Calculated properties

| crystal | space group | method | result |
|---|---|---|---|
| tetragonal Ta3Te | P4/nmm | DFT (r2SCAN) | unit cell volume 169.4 Å³; number of atoms in the cell 8; volume per atom 21.18 Å³ |
| NaBiSeTe | R3m | PET-MAD-S 1.6 (machine-learned potential) | cell volume (hexagonal axes, 12 atoms) 360.3 Å³ |
| cubic LiSr2NiO6 | Fm-3m | DFT (r2SCAN) | volume of the conventional unit cell 450.4 Å³; number of formula units Z 4 |
| orthorhombic IrCoNi2Al4 | Pmmm | PET-OMat-S (machine-learned potential) | volume of the conventional unit cell (8 atoms) 99.80 Å³ |
| hexagonal LaAuO2 | P63/mmc | DFT (r2SCAN) | unit cell volume (8 atoms) 155.1 Å³ |
| Mg3SnO4 | Pm-3m | DFT (PBEsol) | cell volume V (Z = 1) 93.38 Å³; volume per atom 11.67 Å³ |
| hexagonal close-packed Lu | - | DFT (PBEsol) | unit cell volume 55.19 Å³; number of atoms in the cell 2 |
| C17H9Cl2NO3Zn | P-1 | r²SCAN+rVV10 | volume of the unit cell 714.1 Å³; number of formula units Z 2 |
| Au3InSb | P-6m2 | hybrid DFT (HSE06) | cell volume (Z = 1) 111.5 Å³; volume per atom 22.31 Å³ |
| rhombohedral GdNi3PdIn | R3m | DFT (PBEsol) | unit cell volume (hexagonal axes) 270.0 Å³; number of atoms in the cell 18 |
| orthorhombic Mg2LaYSc2Pt4 | C222 | HSE12s | unit-cell volume 428.5 Å³; number of atoms in the cell 20 |
| tetragonal MoW7 | P4/mmm | EAM (force field) | unit cell volume 127.0 Å³; number of formula units Z 1 |